DFT results

Crystal; Symmetry; Case; Functional; Remark; Configurational energy relative to the ordered Pmm2 structure containing 44% unlike pairs [meV/atom]
GaAlNAs; Pmm2, #25; ordering with Pmm2 symmetry, 67% of pairs unlike; HSEsol; doubtful: it includes the strain energy of another functional's geometry; -4.233